Calculated properties

rhombohedral Sn2HfS6 (space group #148)
functional: optB88-vdW
volume: 23.3 Å³ per atom